K2NiF4-type F4Rb2Zn was studied in r2SCAN, where its energy above hull equals 0.0 meV/atom, its cohesive energy equals 3.78 eV/atom and its density equals 4.44 g/cm³. Rb4Ba2SnP4 (Cc) was studied in r2SCAN+rVV10, where its energy above hull equals 0.0 meV/atom, its cohesive energy equals 3.08 eV/atom, its density equals 3.78 g/cm³ and its formation energy with spin-orbit coupling equals -0.765 eV/atom. Within r2SCAN, Tl2Ga2Sb2O7 (P-3m1) is found to have an energy above hull of 25 meV/atom, a cohesive energy of 4.20 eV/atom, a density of 6.15 g/cm³ and a formation energy with spin-orbit coupling of -1.484 eV/atom. HgC3NH4Br2 (P-1) was studied in r2SCAN+rVV10, where its energy above hull equals 213 meV/atom, its cohesive energy equals 3.93 eV/atom, its density equals 4.20 g/cm³ and its formation energy with spin-orbit coupling equals -0.202 eV/atom. strontium niobium nitride (Sr5NbN5) (Pbcm) was studied in r2SCAN, where its energy above hull equals 0.0 meV/atom, its cohesive energy equals 4.67 eV/atom and its density equals 4.74 g/cm³. C14H18N2OS (P-1) was studied in r2SCAN+rVV10, where its energy above hull equals 169 meV/atom, its cohesive energy equals 4.70 eV/atom and its density equals 1.28 g/cm³. Within r2SCAN+rVV10, C3H15Cl3MnNO3P (P21) is found to have an energy above hull of 58 meV/atom, a cohesive energy of 3.81 eV/atom and a density of 1.85 g/cm³. Within r2SCAN, Bi2MgO6 (P42/mnm) is found to have an energy above hull of 14 meV/atom, a cohesive energy of 3.98 eV/atom, a density of 7.81 g/cm³ and a formation energy with spin-orbit coupling of -1.282 eV/atom. C24H18BrCo2KO8 (P-1) was studied in r2SCAN+rVV10, where its energy above hull equals 212 meV/atom, its cohesive energy equals 5.20 eV/atom and its density equals 2.05 g/cm³. Within r2SCAN+U+rVV10, cesium silver manganese chloride (CsAgMn2Cl6) (C2/c) is found to have an energy above hull of 59 meV/atom and a density of 3.36 g/cm³. sodium copper neptunium telluride (Na2Cu2NpTe4) (P-1) was studied in r2SCAN+rVV10, where its energy above hull equals 21 meV/atom, its cohesive energy equals 3.62 eV/atom, its density equals 6.27 g/cm³ and its formation energy with spin-orbit coupling equals -0.784 eV/atom. Cl3H2Ti (P63/mmc) was studied in r2SCAN+U+rVV10, where its energy above hull equals 28 meV/atom and its density equals 2.10 g/cm³.